Crystal, Space group, Method, Result
Ge₆Mo₂NbSi₂W, #44, r2SCAN, unit-cell volume 358.1 Å³; number of formula units Z 2
GeSc₆Se₅, #12, r2SCAN, unit cell volume 493.4 Å³; number of formula units Z 2
CaHgFe4O8, R3m, PET-OMat-S (machine-learned potential), "unit cell volume (hexagonal axes, Z = 3) 526.3 Å³"
Na2TaNbP4, C2/m, PET-OMat-S (machine-learned potential), volume of the conventional unit cell (16 atoms) 311.4 Å³
Ga₂Rh₂Zn, #127, r2SCAN, unit cell volume 145.6 Å³; number of atoms in the cell 10; volume per atom 14.56 Å³
Zr4ZnGa, I422, PBEsol, unit cell volume 233.6 Å³; number of atoms in the cell 12
Cd₂MgS₂Te, #156, PBEsol+D3, volume of the unit cell (6 atoms) 160.7 Å³
C14H14N4O6, P-1, rVV10, unit cell volume 334.5 Å³; number of atoms in the cell 38; volume per atom 8.804 Å³